DFT results

LiBr (P63/mmc)
functional: r2SCAN+rVV10
volume of the unit cell (Z = 2): 80.24 Å³

HfO9Pb3Ti2 (Cmmm, no. 65)
functional: MACE-MPA-0 (machine-learned potential)
unit cell volume: 397.3 Å³
number of formula units Z: 2

LaSe2 (P21/c)
functional: r2SCAN+rVV10
unit cell volume (12 atoms): 312.1 Å³

C4TiV4 (C2/m, no. 12)
functional: PBEsol
conventional cell volume (18 atoms): 176.6 Å³
volume per atom: 9.810 Å³

rock-salt NSc (Fm-3m, no. 225)
functional: PBE
unit-cell volume: 92.20 Å³
number of atoms in the cell: 8
volume per atom: 11.52 Å³

ordered NaZn1.5Cd2.5PAs2 (Fmm2, no. 42)
functional: r2SCAN
cell volume: 1486 Å³
number of atoms in the cell: 64

rock-salt BaS
functional: PBEsol, at 300 K with vibrations, on the crystal relaxed again in that
volume of the conventional unit cell (Z = 4): 257.2 Å³

GaZn6 (R-3, no. 148)
functional: r2SCAN
conventional cell volume (hexagonal axes, Z = 3): 331.8 Å³
volume per atom: 15.80 Å³